Simulation summary

crystal	space group	system	method	remark	result	lab value
Ti₃AgN	Pm3̄m, cubic	-	r²SCAN	-	rms group velocity of electrons at the Fermi energy 2.69 10⁵ m/s; plasma frequency along the a axis 2.49 eV; unscreened plasma frequency along b 2.49 eV; Drude plasma frequency for E ∥ c 2.49 eV	-
CdO	P63/m	(0001) surface, 3.7 Å film	r²SCAN	-	specific surface energy 0.7 J/m²	CdO (Fm-3m): mean surface energy = 0.5 J/m² (rough surface enthalpy from heat of dissolution of powder, heat of solution calorimetry)
Rb3Li(SeO3)2	P-3m1	-	r²SCAN	-	E above hull 55 meV per atom; cohesive energy per atom 3.71 eV per atom; mass density 3.86 g cm⁻³	-
HfCu₆Si₂	P4/mmm, tetragonal	-	r²SCAN	metallic, and in good metals electrons carry most of the heat	bulk/shear modulus ratio 2.79; vl 5.18 km/s; vt 2.55 km/s; mean acoustic wave velocity 2.87 km/s; ΘD 364 K; minimum lattice thermal conductivity 1.0 W/(m·K)	-
Rb₂Ba₃Cu₂Sb₂S₁₀	C2/m, monoclinic	121Sb Mössbauer spectrum	r2SCAN+rVV10	-	Sb isomer shift δ (vs. InSb) -2.39 mm/s; Sb quadrupole coupling constant 11.94 mm/s; electric field gradient Vzz at Sb -27.2 ×10²¹ V/m²; ηQ(Sb) 0.05	-
Sc₆FeAl₂	P6̄2m, hexagonal	-	MACE-MPA-0 (machine-learned potential)	without LO-TO splitting	ω_max(Γ) 227 cm-1	-
ZrTi₄Se₈	R3̄m, rhombohedral	-	r²SCAN	-	distance between the nearest titanium and selenium atoms 2.56 Å; distance between the nearest zirconium and selenium atoms 2.66 Å	-
Mn3Sn	Pm-3n	on the lattice of V3Sn	PET-OMat-S (machine-learned potential)	-	speed of sound (longitudinal, polycrystalline) 3.360 km/s; polycrystalline transverse sound velocity 1.639 km/s; θD from elastic constants 220.9 K	-
SrInI₃	Cmcm, orthorhombic	-	r2SCAN+rVV10 shifted to the HSE06 gap	-	photon energy at which the direct absorption coefficient reaches 1 μm⁻¹ 3.77 eV; computed absorption edge offset above Eg 0.28 eV; photon energy at which the direct absorption coefficient reaches 10 μm⁻¹ 4.16 eV; α at 589 nm (direct transitions only) 0.00 per μm; ideal solar conversion efficiency of a 0.5 micron thick PV cell without phonon-assisted absorption 0.3 %	-
NbNi6Te2	I4mm	-	r²SCAN	-	real part of the dielectric function at 633 nm -0.47; absorptive part ε2 of the complex permittivity for 633 nm light 28	-
Mg3ZnO4	Cm	at 300 K	r²SCAN	-	median mean free path of heat-carrying phonons 66 nm; median vg (heat carriers) 3.6 km/s; median heat-carrier lifetime 18 ps	-
LaY₂Cu₂Ga₂	R3̄m, rhombohedral	-	r²SCAN	-	ε″ (interband, 0.5 eV) 37; ε″ (interband, 0.75 eV) 23; ε″ (interband, 1 eV) 30; ε″ (interband, 1.25 eV) 31; ε″ (interband, 1.5 eV) 23; ε″ (interband, 2 eV) 20	-
YRhGe₂	Immm, orthorhombic	Vac(Ge)⁰ defect, 4i site at (0, 0, 0.42), Ge-rich conditions	r²SCAN	-	formation energy without structural relaxation 2.35 eV; change in total magnetic moment 0.0 Bohr magnetons	-
KRhSn	P4/nmm, tetragonal	-	r²SCAN	-	magnetization M 0.0 Bohr magnetons per atom	-
BaSrSn2Se4	P2/m	-	r2SCAN+rVV10	-	formation energy per atom -1.3 eV per atom	-
La4O4Te3	Amm2	-	r²SCAN	-	pressure coefficient of the band gap dE_g/dP -5.1 meV/GPa; computed volumetric deformation potential of the energy gap 0.36 eV; bulk modulus of elasticity 71.4 GPa	-
Ca₃Rh₂H₁₂	P3̄m1, trigonal	-	r²SCAN	-	mean Bader basin volume V_Bader of Ca 13.4 Å³; mean Bader basin volume V_Bader of Rh 17.6 Å³; mean Bader basin volume V_Bader of H 7.9 Å³	-
Ba₂Au₂BiAs	P6̄m2, hexagonal	-	HSE06	-	computed fundamental gap including spin–orbit effects 0.00 eV	-
ScHf2Zn3	P4/mmm	-	r²SCAN	-	shear modulus 49.5 GPa; E-modulus 129 GPa; Poisson's ratio 0.30; mass density 9.26 g cm⁻³; bulk modulus of elasticity 109 GPa; universal anisotropic index 2.4	-
BaNbRhAs2	I-4m2	-	OFR2	-	density of electronic states g(E) within roughly 0.2 eV on either side of the Fermi level 0.812 states/eV per atom	-
LiErS2	R-3m	-	r²SCAN	-	bulk modulus B 53 GPa	-
YNiAl₄Ge₂	R3̄m, rhombohedral	-	r²SCAN	-	cell volume per atom 18 A^3/atom	-
La₇CoPt₄	Cm, monoclinic	-	r²SCAN	-	elastic constant C46 2.4 GPa	-
BaCaCdBr₆	P3̄1c, trigonal	-	r2SCAN+rVV10	-	E above hull 54 meV per atom; cohesive energy per atom 3.54 eV per atom; mass density 4.07 g cm⁻³	-
RbZn2(BO3)Cl2	R32	holes	r2SCAN+SOC	-	300 K Seebeck coefficient when doped to 1e+18 carriers per cubic centimeter 672 μV/K; 300 K Seebeck coefficient when doped to 1e+19 carriers per cubic centimeter 474 μV/K; 300 K Seebeck coefficient when doped to 1e+20 carriers per cubic centimeter 276 μV/K; 300 K Seebeck coefficient when doped to 1e+21 carriers per cubic centimeter 91 μV/K	-
HfZr₂N₄	Cmcm, orthorhombic	-	HSE06+SOC	-	number density of carriers of each sign without doping at 600 K 6.9e+16 cm^-3; number density of carriers of each sign without doping at 900 K 1.3e+18 cm^-3	-
Nb₅Mo₄Ir	P4/mmm, tetragonal	-	r²SCAN	-	Nb 4d projected DOS at the Fermi level (states/eV per Nb atom) 0.36; Mo 4d projected DOS at the Fermi level (states/eV per Mo atom) 0.52; Ir 5d projected DOS at the Fermi level (states/eV per Ir atom) 0.67	-
KNa₂PtO₂	Pnnm, orthorhombic	-	r²SCAN	-	CBM effective mass 24.00 m0	-
GdSn₂	Cmcm, orthorhombic	-	PBEsol	-	room-temperature resistivity 28 μΩ·cm	-
ZnCdTaN₃	Cm, monoclinic	superlattice with 2/2 periodicity	HSE06	-	computed energy gap 2.7 eV	-
C₈H₁₆N₆S₂	C2/c, monoclinic	-	r2SCAN+rVV10	-	bulk modulus of elasticity 10.3 GPa	-
C	Fd3̄m, cubic	Coᵢ defect, in the growth environment that most promotes this defect	r2SCAN with HSE06 band edges	-	defect formation energy E^f for a mid-gap Fermi level 15.62 eV	-